Computed values

With r2SCAN with HSE06 band edges, we obtain for the point defect Al_Zn in AgZnPS4 (Pna21) (remark: further charges may be stable) a luminescence band width at 300 K for capture of a hole by the defect with charge -1 of 0.45 eV.
With r2SCAN+rVV10 with HSE06 band edges, we obtain for interstitial Cu in Pd3P2S8 (P-3m1) a luminescence band width at 300 K for capture of a hole by the defect with charge 0 of 0.19 eV.
With r2SCAN+rVV10 with HSE06 band edges, we obtain for the point defect Li_Mg in Na14Mg2Te9 (P-3) (remark: further charges may be stable) a PL band width W(300 K) for electron capture by the 0 state of 0.42 eV.
With r2SCAN+rVV10 with HSE06 band edges, we obtain for the point defect Fe_As in InAsSe3 (Cmc21) a PL band width W(300 K) for electron capture by the 0 state of 0.25 eV.
With r2SCAN with HSE06 band edges, we obtain for the point defect Tm_Li in Li4SeO5 (C2/c) (8f (0.11, 0.17, 0.44)) (remark: further charges may be stable) a luminescence band width at 300 K for capture of a hole by the defect with charge 0 of 0.69 eV.
With r2SCAN with HSE06 band edges, we obtain for the point defect Dy_Nb in double perovskite Sr2DyNbO6 (remark: further charges may be stable) a PL band width W(300 K) for electron capture by the -1 state of 0.57 eV.
Calculations on the point defect Li_Zn in Zn3BeO4 (Pmn21) (at (0, 0.15, 0), Wyckoff 2a) with r2SCAN with HSE06 band edges (remark: further charges may be stable) yield a PL band width W(300 K) for electron capture by the 0 state of 0.58 eV.
With r2SCAN with HSE06 band edges, we obtain for Zr vacancy in Ca3HfZr2N6 (C2/m) (remark: further charges may be stable) a luminescence band width at 300 K for capture of a hole by the defect with charge -4 of 0.37 eV.
Calculations on O on P's site in Ba3(BO3)P (P63/mmc) with r2SCAN with HSE06 band edges yield a luminescence band width at 300 K for capture of a hole by the defect with charge 0 of 0.48 eV.
With r2SCAN+rVV10 with HSE06 band edges, we obtain for the point defect O_Bi in Al2BiSb (I-42d) a PL band width W(300 K) for electron capture by the +1 state of 0.30 eV.
With r2SCAN with HSE06 band edges, we obtain for the point defect C_O in Mg2Pt3O8 (C2/m) (4i site at (0.1, 0, 0.36)) (remark: further charges may be stable) a luminescence band width at 300 K for capture of a hole by the defect with charge -1 of 0.47 eV.
Calculations on the point defect Ta_Al in YAG (YAG) (Ia-3d) (at (0, 0, 0), Wyckoff 16a) with DD-RSH-CAM (remark: further charges may be stable) yield a luminescence band width at 300 K for capture of a hole by the defect with charge +1 of 0.81 eV.